First-principles data

r2SCAN+D3(BJ) gives C2H6Cl5TaSe in Cmc21 a unit-cell volume (Z = 4) of 1032 Å³.
PET-OMat-S+D3(BJ) (machine-learned potential) gives Ga2Al5N7 in R3m a volume of the conventional unit cell (hexagonal axes, Z = 3) of 451.0 Å³.
optB88-vdW gives hcp cobalt in P63/mmc a unit cell volume of 21.42 Å³ and a number of atoms in the cell of 2.
DFT (LDA) gives ordered In0.5Ga0.5Sb in Ima2 a cell volume V (32 atoms) of 983.8 Å³ and a volume per atom of 30.74 Å³.
SevenNet-0 (machine-learned potential) predicts that Pb2BiTaO6 in I4/m has a unit-cell volume of 310.2 Å³ and a number of atoms in the cell of 20.
AFQMC predicts that zinc-blende InP in F-43m has a unit cell volume of 202.0 Å³ and a number of formula units Z of 4.
DFT-HSE06 gives Ti2MoPd3Ge3 in Amm2 a volume of the conventional unit cell of 275.1 Å³, a number of atoms in the cell of 18 and a volume per atom of 15.28 Å³.
rev-vdW-DF2 predicts that CaIF in P4/nmm has a unit-cell volume (Z = 2) of 143.8 Å³ and a volume per atom of 23.96 Å³.